Computed values

- Sc-Ir-In-Sn compound Sc3IrIn3Sn2 (P-62m, hexagonal): r2SCAN energy above hull 22 meV/atom, cohesive energy 4.25 eV/atom, states at Fermi level 0.31 per eV per atom, unenhanced Sommerfeld coefficient 6.48 mJ/(mol K²), density 7.58 g/cm³, formation energy with spin-orbit coupling -0.596 eV/atom
- Hf-Ni-Cu compound HfNi2Cu (I4/mmm, tetragonal): r2SCAN energy above hull 53 meV/atom, cohesive energy 5.23 eV/atom, states at Fermi level 0.39 per eV per atom, unenhanced Sommerfeld coefficient 3.64 mJ/(mol K²), density 11.45 g/cm³, formation energy with spin-orbit coupling -0.349 eV/atom
- tantalum platinum boride (TaPtB) (Cmcm, orthorhombic): r2SCAN energy above hull 2 meV/atom, cohesive energy 7.39 eV/atom, states at Fermi level 0.29 per eV per atom, unenhanced Sommerfeld coefficient 2.04 mJ/(mol K²), density 17.02 g/cm³, formation energy with spin-orbit coupling -0.774 eV/atom
- NbZn2In (P4/mmm): PBEsol+DMFT electronic heat capacity coefficient γ 2.512 mJ/(mol K²)
- Li4Be3(PO4)3Br (P-43n): r2SCAN isochoric heat capacity (50 K) 39 J/(mol K), isochoric heat capacity (100 K) 113 J/(mol K), isochoric heat capacity (200 K) 253 J/(mol K), isochoric heat capacity (298 K) 350 J/(mol K), isochoric heat capacity (600 K) 488 J/(mol K), isochoric heat capacity (1000 K) 538 J/(mol K)
- CuAl2S4 (P-42m): r2SCAN energy above hull 77 meV/atom, cohesive energy 4.20 eV/atom, states at Fermi level 0.41 per eV per atom, unenhanced Sommerfeld coefficient 6.72 mJ/(mol K²), density 2.89 g/cm³
- Cs2Mo15S19 (R-3c): r2SCAN energy above hull 19 meV/atom, cohesive energy 4.83 eV/atom, states at Fermi level 0.40 per eV per atom, unenhanced Sommerfeld coefficient 33.5 mJ/(mol K²), density 5.12 g/cm³
- V-Zn-Al compound VZnAl2 (I-4m2, tetragonal): r2SCAN energy above hull 51 meV/atom, cohesive energy 3.55 eV/atom, states at Fermi level 0.33 per eV per atom, unenhanced Sommerfeld coefficient 3.12 mJ/(mol K²), density 4.94 g/cm³